r2SCAN shifted to the HSE06 gap + SOC run on Bi3InS6 (space group R3m) finished: calculated absorption threshold measured from the band-gap energy = 0.16 eV, energy at which direct absorption first reaches 10 per micrometre = 1.90 eV, absorption coefficient at 589 nm from direct transitions = 19 per μm, ideal solar cell efficiency for a 0.5 μm thick absorber with direct absorption only = 24.3 %
r2SCAN shifted to the HSE06 gap + SOC run on BiTl5Se4 (space group C2/m) finished: calculated absorption threshold measured from the band-gap energy = 0.39 eV, energy at which direct absorption first reaches 10 per micrometre = 1.40 eV, absorption coefficient at 589 nm from direct transitions = 42 per μm, ideal solar cell efficiency for a 0.5 μm thick absorber with direct absorption only = 9.5 %
r2SCAN shifted to the HSE06 gap run on Ir2RhBa4O10 (space group Cmc21) finished: calculated absorption threshold measured from the band-gap energy = 0.07 eV, energy at which direct absorption first reaches 10 per micrometre = 1.40 eV, absorption coefficient at 589 nm from direct transitions = 34 per μm, ideal solar cell efficiency for a 0.5 μm thick absorber with direct absorption only = 31.3 %
r2SCAN+rVV10 shifted to the HSE06 gap run on SbSiSe3 (space group R-3) finished: calculated absorption threshold measured from the band-gap energy = 0.41 eV, energy at which direct absorption first reaches 10 per micrometre = 2.01 eV, absorption coefficient at 589 nm from direct transitions = 16 per μm, ideal solar cell efficiency for a 0.5 μm thick absorber with direct absorption only = 23.7 %